Calculated properties

| Formula | Space group | Functional | Remark | Result |
|---|---|---|---|---|
| Zn3CdGa2P2N8 | P1, triclinic | r²SCAN | - | unit cell volume (16 atoms) 176.6 Å³; volume per atom 11.04 Å³ |
| AcMnO4 | I41/amd, tetragonal | r²SCAN+U | - | unit cell volume 384.5 Å³; number of formula units Z 4 |
| LaAuGa | C2/m, monoclinic | r²SCAN | - | unit cell volume (Z = 4) 282.4 Å³ |
| AuAsTe | C2/m | PET-OMat-S (machine-learned potential) | doubtful: it relaxed to a cell whose proportions differ from the given one's by over 8% | unit cell volume (12 atoms) 327.9 Å³ |
| K2H4CoTe2O10 | P-1, triclinic | LDA+U | doubtful | unit cell volume 235.4 Å³; number of formula units Z 1; volume per atom 12.39 Å³ |
| Ba2MgBi2 | Cmc21, orthorhombic | r²SCAN | - | unit cell volume (Z = 4) 812.3 Å³; volume per atom 40.61 Å³ |
| Pd6Cu2AuZn3 | Cmmm, orthorhombic | MACE-MPA-0 (machine-learned potential) | - | unit cell volume (24 atoms) 352.2 Å³; volume per atom 14.67 Å³ |
| Pb2SnSe3 | Immm, orthorhombic | BEEF-vdW | - | unit cell volume (12 atoms) 362.9 Å³ |